Simulation summary

At the DFT-r2SCAN level, As2 Ca1 Fe1 Ni1 [I-4m2] shows a V_zz(Ca) of -0.50 ×10²¹ V/m², a quadrupole asymmetry parameter for calcium of 0.26, a magnitude of C_Q(Ca) of 0.492 MHz, a highest-frequency Ca NQR line of 0.105 MHz, a V_zz(Fe) of 3.18 ×10²¹ V/m² and a quadrupole asymmetry parameter for iron of 0.07. At the DFT-r2SCAN level, Ca5Rh2Sn [I4/mcm] shows a V_zz(Rh) of 2.89 ×10²¹ V/m², a quadrupole asymmetry parameter for rhodium of 0.63, a V_zz(Sn) of 0.26 ×10²¹ V/m² and a quadrupole asymmetry parameter for tin of 0.00. At the DFT-r2SCAN level, Au2 Ni4 Sn7 [C2/m] shows a real part of the dielectric constant at a wavelength of 633 nm of -2.8 and an ε_2 at 633 nm of 25. At the DFT-r2SCAN level, Ba3V2O8 [R-3m] shows a ∂E_g/∂p of 16.8 meV/GPa, a computed hydrostatic deformation potential of the gap (dE_g/dlnV) of -1.31 eV, a computed slope of the minimum direct gap vs. ln(V/V_0) of -1.28 eV and a bulk modulus of 77.9 GPa. At the r2SCAN+rVV10 and r2SCAN level, (H3O)Al(H5O2)F5·2H2O [Pc] shows a second-order elastic constant C11 of 71.4 GPa, a second-order elastic constant C12 of 18.5 GPa, a second-order elastic constant C13 of 17.9 GPa, a second-order elastic constant C22 of 81.4 GPa, a second-order elastic constant C23 of 22.1 GPa and a second-order elastic constant C33 of 62.1 GPa. According to DFT-r2SCAN, an AlW/a-HfO2 gate stack (remark: a learned potential made the glass; this method failed a lab check: effective work function on HfO₂) has an effective work function of 3.657 eV. At the DFT-HSE06 level, Ca1 In2 Te4 [Cccm] shows an ε_∞ of 8.64, a RI of 2.94, an optical birefringence of 0.531, a reflectance in the transparent region below the gap of 0.242 and an electronic polarisability of 40.7 Å³ per formula unit. At the DFT-r2SCAN level, Pt6InSn [Fm-3m] shows a bulk elastic modulus of 221 GPa. According to r2SCAN+rVV10 with HSE06 band edges, the MgF2(100) (P42/mnm)/CsHgF3(100) (Pm-3m) interface has a valence band offset ΔE_v (positive if lower in CsHgF3) of -2.59 eV and a conduction band offset ΔE_c (positive if lower in CsHgF3) of 4.71 eV. According to DFT-PBEsol, SrNiO3 [P63mc] has a bulk elastic modulus of 83 GPa. According to r2SCAN+U, Fe1 Mn2 O6 Re1 [R3] has a shear modulus of 58 GPa and a Young's modulus of 155 GPa. According to DFT-r2SCAN, Li1 Rh2 Y3 [P-3m1] has a V_zz(Li) of -0.04 ×10²¹ V/m². At the HISS level, Bi1 La1 O6 Pt1 [P312] shows a θ_D^el of 367.0 K. At the DFT (LDA) level, Ag1 Na2 P1 [Cmcm] shows a volume per atom of 20.2 A^3/atom. At the DFT-r2SCAN level, O2 Sc2 Sn1 [I4/mmm] shows a L* (CIELAB colour) of 67, a CIE a* of 0.00, a CIELAB b* of 5 and a chroma C* of 5. At the r2SCAN-L level, Se4 Ti3 [C2/m] (+1.2% shear strain between [010] and [001]) (remark: doubtful) shows a magnetic moment per atom of 0.03 μ_B/atom.